Calculated properties

Calculations on a defect pair of an interstitial lithium atom and a substitutional boron dopant (Li_i–B_Si) in diamond cubic silicon with DFT-HSE06 (remark: shallow levels aren't counted) yield a charge state with the lowest formation energy at every E_F in the gap of 0 e.